With DFT (PBEsol), we obtain for orthorhombic MoN$_2$Zr [Pmm2, orthorhombic] a unit cell volume of 43.34 Å³, a number of atoms in the cell of 4 and a volume per atom of 10.84 Å³.
Calculations on monoclinic Pd$_3$PtSi$_4$ [Pm, monoclinic] with r2SCAN meta-GGA yield a unit cell volume of 118.8 Å³ and a number of atoms in the cell of 8.